Formula  Symmetry  Theory  Remark  Energy per atom referenced to the I4/mmm-ordered phase with 100% unlike pairs [meV per atom]
Sc3IrRhPb  #99  vdW-DF-cx  doubtful: it includes the strain energy of another functional's geometry  4.766